Simulation summary

Ca$_{2}$SnTe$_{3}$ (space group P$\bar{3}$m1, trigonal) / r2SCAN+rVV10 shifted to the HSE06 gap / n$_{⊥c}$ (λ = 589 nm): 3.90 / refractive index n$_{c}$ at 589 nm: 3.54
Rb$_{3}$Sc$_{2}$PuS$_{6}$ (space group C2/m, monoclinic) / r2SCAN+rVV10 shifted to the HSE06 gap / refractive index approximately perpendicular to (001) at a wavelength of 589 nm: 2.14 / refractive index at 589 nm for light polarized at 4° to a: 2.36 / refractive index for 589 nm light polarised parallel to the b-axis: 2.36
TlAmBr$_{3}$ (space group Cmcm, orthorhombic) / r2SCAN+rVV10 shifted to the HSE06 gap / refractive index n$_{a}$ at 589 nm: 2.54 / refractive index for 589 nm light polarised parallel to the b-axis: 2.24 / refractive index n$_{c}$ at 589 nm: 2.27
Eu$_{2}$NiMnO$_{6}$ double perovskite / r2SCAN+U shifted to the HSE06 gap / index of refraction at 589 nm for light polarized 23° from the c-axis: 2.90 / refractive index for 589 nm light polarised parallel to the b-axis: 2.91 / refractive index at 589 nm for light polarized at 58° to a: 3.10
C22H22MnN8O6S2 (space group P-1) / r2SCAN+rVV10 shifted to the HSE06 gap / n(589 nm) at 47° from the b axis: 1.65 / refractive index at 589 nm for light polarized at 37° to a: 1.73 / index of refraction at 589 nm for light polarized 14° from the c-axis: 1.78
LiGd$_{4}$AuO$_{8}$ (space group Cmmm, orthorhombic) / r2SCAN shifted to the HSE06 gap / refractive index n$_{a}$ at 589 nm: 2.20 / refractive index for 589 nm light polarised parallel to the b-axis: 2.02 / refractive index n$_{c}$ at 589 nm: 2.20
K$_{2}$Ca(SeO$_{3}$)$_{2}$ (space group R$\bar{3}$m, rhombohedral) / r2SCAN shifted to the HSE06 gap / n$_{⊥c}$ (λ = 589 nm): 1.80 / refractive index n$_{c}$ at 589 nm: 1.64
NaCo2As3O10 (space group P-1, #2) / r2SCAN+U shifted to the HSE06 gap / index of refraction at 589 nm for light polarized 51° from the c-axis: 1.81 / n(589 nm) at 38° from the b axis: 1.83 / index of refraction at 589 nm for light polarized 44° from the c-axis: 1.85
DyVO4 (space group I41/a) / r2SCAN shifted to the HSE06 gap / n$_{⊥c}$ (λ = 589 nm): 2.27 / refractive index n$_{c}$ at 589 nm: 2.15
Na$_{2}$TlBiSe$_{4}$ (space group P2/m, monoclinic) / r2SCAN+rVV10 shifted to the HSE06 gap / refractive index n for 589 nm light polarised nearly normal to the b–c plane: 3.17 / index of refraction at 589 nm for light polarized 7° from the c-axis: 3.18 / refractive index for 589 nm light polarised parallel to the b-axis: 3.39
C$_{18}$H$_{32}$CdN$_{6}$O$_{8}$ (space group C2, monoclinic) / r2SCAN+rVV10 shifted to the HSE06 gap / index of refraction at 589 nm for light polarized 32° from the c-axis: 1.57 / refractive index at 589 nm for light polarized at 50° to a: 1.58 / refractive index for 589 nm light polarised parallel to the b-axis: 1.62
YAg$_{2}$BiSe$_{4}$ (space group P2/m, monoclinic) / r2SCAN shifted to the HSE06 gap / refractive index n$_{a}$ at 589 nm: 4.19 / refractive index for 589 nm light polarised parallel to the b-axis: 4.57 / refractive index at 589 nm normal to the ab plane: 4.70
K2S2 (space group P-62m) / r2SCAN+rVV10 shifted to the HSE06 gap / n$_{⊥c}$ (λ = 589 nm): 1.74 / refractive index n$_{c}$ at 589 nm: 2.03
Rb2RhCl2F4 (space group I4/mmm, #139) / r2SCAN shifted to the HSE06 gap / n$_{⊥c}$ (λ = 589 nm): 1.70 / refractive index n$_{c}$ at 589 nm: 1.89
K2NaRuF6 (space group P21/c, #14) / r2SCAN shifted to the HSE06 gap / refractive index approximately perpendicular to (001) at a wavelength of 589 nm: 1.50 / n(589 nm) at 21° from the b axis: 1.51 / refractive index at 589 nm for light polarized at 22° to a: 1.51
C$_{5}$H$_{6}$Cl$_{2}$GaN (space group P$\bar{1}$, triclinic) / r2SCAN+rVV10 shifted to the HSE06 gap / index of refraction at 589 nm for light polarized 45° from the c-axis: 1.64 / refractive index at 589 nm for light polarized at 30° to a: 1.82 / index of refraction at 589 nm for light polarized 47° from the c-axis: 1.84